Calculated properties

| Crystal | Space group | Functional | Unit-cell volume (hexagonal axes, 30 atoms) [Å³] |
|---|---|---|---|
| rhombohedral ordered ScIn0.5Al0.5O3 | R3 | GGA-PBE | 341.5 |